Computed values

MACE-MPA-0 (machine-learned potential) gives Ta2VAl9 [Fmmm] a unit cell volume of 720.3 Å³ and a number of formula units Z of 4. r2SCAN+rVV10 gives Ge3S3Se2Te [P3m1] a volume of the conventional unit cell (Z = 1) of 198.4 Å³. GGA-PBEsol gives Ag9Li [Pmmm] a volume of the unit cell of 164.7 Å³ and a number of atoms in the cell of 10. GGA-PBEsol predicts that InGaO3 [Cm] has a volume of the conventional unit cell (20 atoms) of 239.6 Å³. GGA-PBE predicts that La3Pt7Al2 [R-3m] has a volume of the unit cell (hexagonal axes, 36 atoms) of 699.5 Å³. LDA+SOC predicts that Rh2CuGa [Fm-3m] has a volume of the unit cell (16 atoms) of 201.4 Å³. r²SCAN predicts that Ba4Pu3MoO12 [Im-3m] has a conventional cell volume of 644.4 Å³, a number of atoms in the cell of 40 and a volume per atom of 16.11 Å³. r²SCAN predicts that ZrCo6Si6 [P6/mmm] has a volume of the unit cell of 153.1 Å³ and a number of formula units Z of 1.